Calculated properties

DFT-r2SCAN run on monoclinic Cu2In2Se3S (C2) finished: elastic constant (C44) = 33.9 GPa, elastic constant (C55) = 22.0 GPa, elastic constant (C66) = 35.4 GPa, elastic constant (C15) = -9.1 GPa, elastic constant (C25) = 0.2 GPa, elastic constant (C35) = 10.3 GPa
DFT-r2SCAN run on monoclinic SrMg2Al2N4 (Cm) finished: elastic constant (C46) = -0.6 GPa
DFT-r2SCAN run on Ti4Ag3 (I4/mmm) finished: elastic constant (C11) = 202 GPa, elastic constant (C12) = 45.8 GPa, elastic constant (C13) = 101 GPa, elastic constant (C33) = 147 GPa, elastic constant (C44) = 66.8 GPa, elastic constant (C66) = 24.1 GPa
DFT-r2SCAN run on cubic TiCoPtZn (F-43m) finished: elastic constant (C11) = 236 GPa, elastic constant (C12) = 158 GPa, elastic constant (C44) = 112 GPa
DFT-r2SCAN run on monoclinic Ba3Ni2Zn4 (C2/m) finished: elastic constant (C46) = -1.5 GPa
DFT-r2SCAN run on monoclinic Y2V2Si2C (C2/m) finished: elastic constant (C11) = 234 GPa, elastic constant (C12) = 84.3 GPa, elastic constant (C13) = 55.2 GPa, elastic constant (C22) = 182 GPa, elastic constant (C23) = 83.7 GPa, elastic constant (C33) = 234 GPa
DFT-r2SCAN run on monoclinic Nd2(SO4)3 (C2/c) finished: elastic constant (C44) = 20.2 GPa, elastic constant (C55) = 35.5 GPa, elastic constant (C66) = 28.4 GPa, elastic constant (C15) = 5.5 GPa, elastic constant (C25) = 8.2 GPa, elastic constant (C35) = -11.1 GPa
DFT-r2SCAN run on monoclinic La4PtS7 (C2/m) finished: elastic constant (C11) = 98.1 GPa, elastic constant (C12) = 41.0 GPa, elastic constant (C13) = 40.6 GPa, elastic constant (C22) = 146 GPa, elastic constant (C23) = 66.8 GPa, elastic constant (C33) = 88.9 GPa
DFT-r2SCAN run on tetragonal MoCo2Pt (I-4m2) finished: elastic constant (C11) = 290 GPa, elastic constant (C12) = 202 GPa, elastic constant (C13) = 182 GPa, elastic constant (C33) = 408 GPa, elastic constant (C44) = 154 GPa, elastic constant (C66) = 171 GPa
DFT-r2SCAN run on SrLaZn2Si2 (P-3m1) finished: elastic constant (C11) = 157 GPa, elastic constant (C12) = 29.7 GPa, elastic constant (C13) = 32.3 GPa, elastic constant (C33) = 102 GPa, elastic constant (C44) = 42.8 GPa, elastic constant (C14) = -0.3 GPa
DFT-r2SCAN run on monoclinic MoCoPt6 (C2/m) finished: elastic constant (C46) = -15.9 GPa
DFT-r2SCAN run on orthorhombic YAg (Cmcm) (remark: elastically unstable) finished: elastic constant (C11) = 74.3 GPa, elastic constant (C12) = 58.4 GPa, elastic constant (C13) = 51.8 GPa, elastic constant (C22) = 98.0 GPa, elastic constant (C23) = 61.6 GPa, elastic constant (C33) = 102 GPa